Computed values

Within the Boltzmann equation for a metal (on r2SCAN's electron-phonon coupling, with PBEsol's spin-orbit correction), Pt3InGa2 (P6/mmm) (spin-orbit: if heavy) is found to have a phonon contribution to the electrical resistivity at 300 K at the r2SCAN level, with any spin-orbit coupling (SOC) correction included of 15.54 micro-ohm cm, a ρ_ph(300 K) along the best-conducting direction (r2SCAN, SOC-corrected where applicable) of 6.27 micro-ohm cm, a resistivity anisotropy ρ_max/ρ_min (r2SCAN, with any spin-orbit correction) of 9.52, a r2SCAN electron mean free path at 300 K, including any spin-orbit correction of 8.8 nm, an electron Drude lifetime τ_D at T = 300 K from r2SCAN, with spin–orbit correction if any of 9.4 fs and a r2SCAN resistivity of a square wire of width 8 nm at 300 K, including any spin-orbit correction of 9.7 micro-ohm cm. H-phase AlTi2N (spin-orbit: if heavy) was studied in phonons alone in r2SCAN, at 300 K, where its phonon contribution to the electrical resistivity at 300 K at the r2SCAN level, with any spin-orbit coupling (SOC) correction included equals 17.92 micro-ohm cm and its r2SCAN electron mean free path at 300 K, including any spin-orbit correction equals 8.3 nm. Within phonons alone in r2SCAN, at 300 K, trigonal Al2Cu2Li5 (P-3m1, #164) (spin-orbit: if heavy) is found to have a phonon contribution to the electrical resistivity at 300 K at the r2SCAN level, with any spin-orbit coupling (SOC) correction included of 10.20 micro-ohm cm and a r2SCAN electron mean free path at 300 K, including any spin-orbit correction of 10.1 nm. Sc3Sb2Te (P63/mmc) (spin-orbit: if heavy) was studied in the Boltzmann equation for a metal (on r2SCAN's electron-phonon coupling, with PBEsol's spin-orbit correction), where its phonon contribution to the electrical resistivity at 300 K at the r2SCAN level, with any spin-orbit coupling (SOC) correction included equals 27.81 micro-ohm cm, its ρ_el-ph (T = 300 K, lowest-resistivity direction) equals 19.98 micro-ohm cm, its electrical resistivity anisotropy ratio (max/min) equals 6.44, its r2SCAN electron mean free path at 300 K, including any spin-orbit correction equals 11.0 nm, its electron Drude lifetime τ_D at T = 300 K from r2SCAN, with spin–orbit correction if any equals 23.1 fs and its r2SCAN resistivity of a square wire of width 8 nm at 300 K, including any spin-orbit correction equals 39.0 micro-ohm cm. Within the Boltzmann equation for a metal (on r2SCAN's electron-phonon coupling, with PBEsol's spin-orbit correction), orthorhombic Au2AgPd2 (Cmmm, #65) (spin-orbit: if heavy) is found to have a phonon contribution to the electrical resistivity at 300 K at the r2SCAN level, with any spin-orbit coupling (SOC) correction included of 4.30 micro-ohm cm, a ρ_ph(300 K) along the best-conducting direction (r2SCAN, SOC-corrected where applicable) of 4.05 micro-ohm cm, a resistivity anisotropy ρ_max/ρ_min (r2SCAN, with any spin-orbit correction) of 1.21, a r2SCAN electron mean free path at 300 K, including any spin-orbit correction of 38.7 nm, a Drude relaxation time at 300 K of 47.0 fs and a r2SCAN resistivity of a square wire of width 8 nm at 300 K, including any spin-orbit correction of 24.4 micro-ohm cm. TaNb2C2 (C2/c) (spin-orbit: if heavy) was studied in the Boltzmann equation for a metal (on r2SCAN's electron-phonon coupling, with PBEsol's spin-orbit correction), where its phonon contribution to the electrical resistivity at 300 K at the r2SCAN level, with any spin-orbit coupling (SOC) correction included equals 21.70 micro-ohm cm, its ρ_ph(300 K) along the best-conducting direction (r2SCAN, SOC-corrected where applicable) equals 10.92 micro-ohm cm, its resistivity anisotropy ρ_max/ρ_min (r2SCAN, with any spin-orbit correction) equals 4.37, its r2SCAN electron mean free path at 300 K, including any spin-orbit correction equals 7.3 nm, its Drude relaxation time at 300 K equals 13.0 fs and its r2SCAN resistivity of a square wire of width 8 nm at 300 K, including any spin-orbit correction equals 39.9 micro-ohm cm.